First-principles data

formula	space group	functional	atomic volume [Å3/atom]
Hf2ZnSb	P21/m, no. 11	r2SCAN	20.0
NaAg2TiF7	Cm, no. 8	PET-MAD-S 1.6+D3(BJ) (machine-learned potential)	12.7